Calculated properties

According to r²SCAN with HSE06 band edges, Sn_Ba in Ba4Sn3O10 (I4/mmm) (4e site at (0, 0, 0.3), most favorable growth conditions for the defect) (remark: further charges may be stable) has a formation energy with the Fermi level at midgap of 0.75 eV.
According to r²SCAN+rVV10 with HSE06 band edges, Se_Te in ordered CdTe0.75Se0.25 (Pmm2) (2g site at (0, 0.26, 0.76), under growth conditions most favorable to the defect) has a formation energy with the Fermi level at midgap of 0.04 eV.
According to r²SCAN with HSE06 band edges, Si_i in cubic perovskite SrSiO3 (Δμ at the growth limit of lowest defect ΔH_f) (remark: further charges may be stable) has a formation energy with the Fermi level at midgap of 4.63 eV.
At the r²SCAN with HSE06 band edges level, Ca vacancy in Ca3ZrSi2O9 (P21/c) (site 4e at 0.36 0.08 0.39, in the growth that favours it most) shows a formation energy with the Fermi level at midgap of 0.62 eV.
According to r²SCAN+rVV10 with HSE06 band edges, F_Te in Ba2Ge2Te5 (Pna21) (Wyckoff 4a (0.08, 0.7, 0.55), at the chemical potential limit that most favors the defect) has a formation energy with the Fermi level at midgap of 1.33 eV.
At the r²SCAN+rVV10 with HSE06 band edges level, Br_Se in In2TeSe4 (I4/m) (Δμ at the growth limit of lowest defect ΔH_f) shows a formation energy with the Fermi level at midgap of 1.01 eV.
At the r²SCAN+rVV10 with HSE06 band edges level, V_Pr in PrErH2Cl4 (P-6m2) (in equilibrium with the competing phases the host would decompose into) (remark: further charges may be stable) shows a formation energy with the Fermi level at midgap of 4.96 eV.
At the r²SCAN with HSE06 band edges level, F on O's site in aragonite CaCO3 (Pnma) (site 4c at 0.1 0.25 0.58, in the growth that favours it most) (remark: further charges may be stable) shows a formation energy with the Fermi level at midgap of 2.24 eV.
At the r²SCAN with HSE06 band edges level, Tb on Nd's site in NdOCl (P4/nmm) (in the growth that favours it most) (remark: further charges may be stable) shows a formation energy with the Fermi level at midgap of 0.08 eV.
According to r²SCAN+rVV10 with HSE06 band edges, I on Se's site in AgScP2Se6 (P-31c) (in the growth that favours it most) (remark: further charges may be stable) has a formation energy with the Fermi level at midgap of 1.87 eV.
At the r²SCAN with HSE06 band edges level, N_S in AgBiS2 (R-3m) (Δμ at the growth limit of lowest defect ΔH_f) shows a formation energy with the Fermi level at midgap of 2.95 eV.
According to r²SCAN with HSE06 band edges, Mg on Ga's site in ZnInGaO4 (R3m) (in the growth that favours it most) (remark: further charges may be stable) has a formation energy with the Fermi level at midgap of 0.72 eV.
At the r²SCAN with HSE06 band edges level, Ga vacancy in CuPt-ordered GaAlAs2 (R3m) (in the growth that favours it most) (remark: further charges may be stable) shows a formation energy with the Fermi level at midgap of 2.80 eV.
According to r²SCAN with HSE06 band edges, Si_Sn in ordered ZnSn0.5Si0.5P2 (I-4) (Δμ at the growth limit of lowest defect ΔH_f) has a formation energy with the Fermi level at midgap of 0.14 eV.
At the r²SCAN with HSE06 band edges level, O_i in TiAs2O7 (C2/c) (Δμ at the growth limit of lowest defect ΔH_f) shows a formation energy with the Fermi level at midgap of 3.49 eV.
At the r²SCAN with HSE06 band edges level, S_N in Sr2PO3N (Pnma) (Δμ at the growth limit of lowest defect ΔH_f) shows a formation energy with the Fermi level at midgap of 2.66 eV.
According to r²SCAN with HSE06 band edges, Mg on Cu's site in Cu2BeSnS4 (I-42m) (in the growth that favours it most) (remark: further charges may be stable) has a formation energy with the Fermi level at midgap of 0.65 eV.
At the r²SCAN with HSE06 band edges level, V_Si in La2SiO4Se (Pbcm) (Δμ at the growth limit of lowest defect ΔH_f) (remark: further charges may be stable) shows a formation energy with the Fermi level at midgap of -2.54 eV.
At the r²SCAN+rVV10 with HSE06 band edges level, Mg_Sc in ScPSe3S (P-1) (Δμ at the growth limit of lowest defect ΔH_f) (remark: further charges may be stable) shows a formation energy with the Fermi level at midgap of 0.96 eV.
According to r²SCAN+rVV10 with HSE06 band edges, Bi_Pb in rock-salt PbTe (Δμ at the growth limit of lowest defect ΔH_f) has a formation energy with the Fermi level at midgap of 0.14 eV.
According to r²SCAN+rVV10 with HSE06 band edges, Cl_F in C19H9F6O3P (R-3c) (in equilibrium with the competing phases the host would decompose into) has a formation energy with the Fermi level at midgap of 0.64 eV.
At the r²SCAN with HSE06 band edges level, V_Li in LiAsF6 (R-3) (Δμ at the growth limit of lowest defect ΔH_f) (remark: further charges may be stable) shows a formation energy with the Fermi level at midgap of -0.33 eV.
According to r²SCAN with HSE06 band edges, Na_K in K2HfH6 (P-62m) (in equilibrium with the competing phases the host would decompose into) has a formation energy with the Fermi level at midgap of 0.25 eV.
At the r²SCAN+rVV10 with HSE06 band edges level, Cl on S's site in wurtzite CdS (P63mc) (in the growth that favours it most) (remark: further charges may be stable) shows a formation energy with the Fermi level at midgap of -0.17 eV.
At the r²SCAN with HSE06 band edges level, Cl_O in Sr2V2O7 (C2/m) (2c site (0, 0, 0.5), most favorable growth conditions for this defect) (remark: further charges may be stable) shows a formation energy with the Fermi level at midgap of 1.66 eV.
According to r²SCAN with HSE06 band edges, V_Li in ordered LiTa0.25Nb0.75O3 (R3) (Wyckoff 3a (0, 0, 0.25), at the chemical potential limit that most favors the defect) has a formation energy with the Fermi level at midgap of 0.62 eV.
According to r²SCAN with HSE06 band edges, V_Cu in Cu2HgO4 (I41/a) (in equilibrium with the competing phases the host would decompose into) (remark: further charges may be stable) has a formation energy with the Fermi level at midgap of 1.83 eV.
According to r²SCAN with HSE06 band edges, P_Zr in m-ZrO2 (Δμ at the growth limit of lowest defect ΔH_f) has a formation energy with the Fermi level at midgap of 2.16 eV.
At the r²SCAN+rVV10 with HSE06 band edges level, H_i in ScSbSe3 (P21/m) (Δμ at the growth limit of lowest defect ΔH_f) shows a formation energy with the Fermi level at midgap of 1.66 eV.
At the r²SCAN with HSE06 band edges level, Zn on Cu's site in AgCu3O2 (R-3m) (in the growth that favours it most) (remark: further charges may be stable) shows a formation energy with the Fermi level at midgap of 1.54 eV.
According to r²SCAN+rVV10 with HSE06 band edges, Mg vacancy in Mg2CdZnSe4 (I-42m) (in the growth that favours it most) (remark: further charges may be stable) has a formation energy with the Fermi level at midgap of 1.72 eV.
At the r²SCAN with HSE06 band edges level, Sn_i in Sn2O(CN2) (Pccn) (in equilibrium with the competing phases the host would decompose into) (remark: further charges may be stable) shows a formation energy with the Fermi level at midgap of 2.14 eV.